SOGGA11 run on orthorhombic In8P5As2Sb in Amm2 finished: computed E_gap (HOMO-LUMO) = 0.097 eV
HSE06 hybrid DFT run on monoclinic MgCoF5 in C2/c, point defect v_F⁰ (site 3 of 3), 28-atom host supercell (remark: not the ground state) finished: computed E_gap (HOMO-LUMO) = 0.253 eV, total spin magnetic moment of the cell = 15 μ_B, largest on-site spin moment = 3.317 μ_B
GGA-PBEsol run on monoclinic Cd5Hg2Te7 in Cm, point defect v_Hg⁰ (site 1 of 2), 42-atom host supercell finished: computed E_gap (HOMO-LUMO) = 0.000 eV
HSE06 hybrid DFT run on 24R-silicon carbide, point defect Ge_C (site 3 of 8), 12.5% Ge substitution finished: computed E_gap (HOMO-LUMO) = 0.000 eV
vdW-DF3-opt2 run on tetragonal Y3Sc4N7 in I4mm, point defect O_N (site 7 of 7), 14.3% O substitution finished: computed E_gap (HOMO-LUMO) = 0.000 eV
HSE06 hybrid DFT run on rhombohedral iron chlorine boracite (Fe3B7O13Cl) in R3c, point defect v_B⁰ (site 3 of 3), 48-atom host supercell finished: computed E_gap (HOMO-LUMO) = 1.579 eV, total spin magnetic moment of the cell = 27 μ_B, largest on-site spin moment = 3.906 μ_B